First-principles data

SnSiC2 (P63mc) by PET-OMat-S (machine-learned potential) → C44 104.5 GPa
K2SiP2(110) slab (Ibam) by r2SCAN+rVV10 → surface formation energy 0.3 J m⁻²